EAM (force field) run on Co3 Fe1 Ni2 (P-1, no. 2) finished: unit cell volume = 133.4 Å³, number of atoms in the cell = 12
DFT-PBE run on B6N3As2P (P31m) finished: volume of the conventional unit cell (12 atoms) = 114.3 Å³
DFT-PBEsol run on Ag1 Co3 Cu2 (P3m1, no. 156) finished: unit cell volume = 71.30 Å³, number of atoms in the cell = 6
r²SCAN+rVV10 run on Bi4O4I3Cl (Amm2) finished: unit cell volume = 564.0 Å³, number of atoms in the cell = 24
DFT-PBEsol run on CaRhCl6 (R-3) finished: unit-cell volume (hexagonal axes) = 551.5 Å³, number of atoms in the cell = 24
MACE-MPA-0+D3(BJ) (machine-learned potential) run on Bi4Sb2Te9 (C2/m) finished: unit cell volume (30 atoms) = 995.1 Å³
GFN1-xTB (tight binding) run on CdGa2O4 (cadmium gallate) (R3m, no. 160) finished: unit cell volume (hexagonal axes) = 562.8 Å³, number of atoms in the cell = 42
r²SCAN0 run on Bi2 Mo2 O9 (P2_1/c, no. 14) finished: unit cell volume = 1528 Å³, number of formula units Z = 8
DFT-PBEsol run on B2 Ga2 N1 P3 (P3m1, no. 156) finished: cell volume = 112.1 Å³, number of atoms in the cell = 8
DFT-PBEsol run on Rb2WO2F4 (C2/m) finished: volume of the conventional unit cell (18 atoms) = 301.3 Å³, volume per atom = 16.74 Å³
DFT-r2SCAN run on As1 Be1 Mg1 (P4/nmm, no. 129) finished: unit cell volume = 104.6 Å³, number of formula units Z = 2, volume per atom = 17.43 Å³
DFT-r2SCAN run on Heusler Co2NbSn finished: volume of the conventional unit cell = 233.8 Å³, number of formula units Z = 4, volume per atom = 14.61 Å³
PW91 run on NiAs-type MoN (P63/mmc) finished: volume of the conventional unit cell = 40.36 Å³, number of atoms in the cell = 4
DFT-PBE run on Pr2Co2Al (C2/c) finished: cell volume (Z = 4) = 406.0 Å³
r²SCAN+rVV10 run on Ba2 Cd1 O2 S2 Zn1 (P3m1, no. 156) finished: unit cell volume = 178.9 Å³, number of formula units Z = 1, volume per atom = 22.36 Å³
r²SCAN+D3(BJ) run on As2S3 (arsenic trisulfide) (Pnma, no. 62) finished: cell volume V (Z = 4) = 437.7 Å³
r²SCANh run on Al3 N4 Sc1 (Amm2, no. 38) finished: unit cell volume = 181.6 Å³, number of formula units Z = 2, volume per atom = 11.35 Å³
DFT-PBE run on half-Heusler NbRhSn finished: volume of the conventional unit cell = 238.1 Å³, number of atoms in the cell = 12
r²SCAN+rVV10 run on Ba2 Cu2 Hf1 S5 (C2/m, no. 12) finished: unit cell volume = 436.6 Å³, number of atoms in the cell = 20
PET-MAD-S 1.6 (machine-learned potential) run on Ge1 O4 Si1 (P2_1, no. 4) finished: cell volume = 174.1 Å³, number of formula units Z = 2
N12 run on Fe1 Ga1 Mn1 W1 (P4_222, no. 93) finished: volume of the conventional unit cell (16 atoms) = 198.0 Å³
DFT-r2SCAN run on rock-salt MgS (Fm-3m) finished: unit cell volume (Z = 4) = 139.9 Å³, volume per atom = 17.48 Å³
DFT-r2SCAN run on C1 N1 Ti3 (P3_112, no. 151) finished: unit-cell volume = 349.8 Å³, number of formula units Z = 6
DFT-r2SCAN run on Ba2 Co1 O4 (I4/mmm, no. 139) finished: unit cell volume (Z = 2) = 210.0 Å³